First-principles data

| compound | symmetry | theory | bulk modulus [GPa] |
|---|---|---|---|
| Sr<sub>6</sub>YFe(BO<sub>3</sub>)<sub>6</sub> | R-3, rhombohedral | r2SCAN+U | 88 |
| Mg2Fe3SbO9 | P63/mcm | r2SCAN+U | 174 |
| wurtzite-derived Mg<sub>2</sub>SbN<sub>3</sub> | - | DFT-r2SCAN | 125 |
| SrCa3Si2 | Pmc21 | DFT-r2SCAN | 38 |